Calculated properties

r2SCAN meta-GGA predicts that Co2SbAsSe2 in P21 has a conventional cell volume (Z = 2) of 203.1 Å³.

r2SCAN meta-GGA predicts that TlBaSrCa2Cu3O9 in Pm has a conventional cell volume of 224.2 Å³, a number of atoms in the cell of 17 and a volume per atom of 13.19 Å³.